DFT (r2SCAN) predicts that CaCuO2 [Cmcm] (at 600 K) has a lattice thermal conductivity of 3.7 W/(m K), an isotopically pure lattice thermal conductivity of 3.7 W/(m K), a lattice thermal conductivity in 100 nm grains of 3.1 W/(m K), a lattice thermal diffusivity of 1.2 mm²/s, an isochoric heat capacity of 3.15 MJ/(m³ K) and a heat capacity weighted anharmonic linewidth percent of frequency of 6.6.
hybrid DFT (HSE06) predicts that TiNiPt₂AlGa [Amm2] has a density of states within about 0.4 eV of the Fermi level of 0.499 states/eV per atom.
hybrid DFT (HSE06) gives C8H8Br2N4O2Re [C2/c] a sizes of the largest moments within atomic spheres (Re) of 0.36 μB.
DFT (r2SCAN) gives In3Sn [Immm] a permittivity at 633 nm (ε1) of -38 and a permittivity at 633 nm (ε2) of 18.